First-principles data

Mg3Rh2Ag3 (space group P-62m)
functional: r2SCAN
N(EF): 0.32 per eV per atom

Nb6MnSn (space group #200)
functional: r2SCAN
N(EF): 0.90 per eV per atom

Cu2FeV3(PO4)6 (space group P1)
functional: r²SCAN+U
N(EF): 0.26 per eV per atom

Sr2ZnGa2 (space group #12)
functional: r2SCAN
N(EF): 0.58 per eV per atom

Sr2Ir4InGe3 (space group #115)
functional: r2SCAN
N(EF): 0.40 per eV per atom

RhIrIn2 (space group #225)
functional: r2SCAN
N(EF): 0.57 per eV per atom

TiFe6P4 (space group P-6m2)
functional: r2SCAN
N(EF): 0.24 per eV per atom

MgNi3In2 (space group #65)
functional: r2SCAN
N(EF): 0.51 per eV per atom

VGaAl (space group #139)
functional: r2SCAN
N(EF): 0.36 per eV per atom

Ba8Rh3S (space group #166)
functional: r²SCAN+rVV10
N(EF): 0.53 per eV per atom

CsPt4O8 (space group #166)
functional: r2SCAN
N(EF): 0.53 per eV per atom

Lu6Ni2Sn (space group #71)
functional: r2SCAN
N(EF): 0.65 per eV per atom

Sc3NbN4 (space group Cmmm)
functional: r2SCAN
N(EF): 0.23 per eV per atom

Pd3Ag2Sn (space group #65)
functional: r2SCAN
N(EF): 0.25 per eV per atom

La2Ir3PdGa4 (space group #115)
functional: r2SCAN
N(EF): 0.57 per eV per atom

MnPt3Al2 (space group #74)
functional: r2SCAN
N(EF): 0.30 per eV per atom

Ca6PdGe2 (space group P-62m)
functional: r2SCAN
N(EF): 0.78 per eV per atom

YCu4ZnGa2 (space group #166)
functional: r2SCAN
N(EF): 0.38 per eV per atom

Hf3PtAl3Ge2 (space group #189)
functional: r2SCAN
N(EF): 0.56 per eV per atom

Ba3Sr3Ag2In (space group P-62m)
functional: r2SCAN
N(EF): 0.96 per eV per atom

BaPtCuAl (space group #160)
functional: r2SCAN
N(EF): 0.59 per eV per atom

YReB4 (space group #55)
functional: r2SCAN
N(EF): 0.26 per eV per atom

NbRhAs2 (space group #62)
functional: r2SCAN
N(EF): 0.43 per eV per atom

Ni2Pd5Cu (space group #139)
functional: r2SCAN
N(EF): 0.71 per eV per atom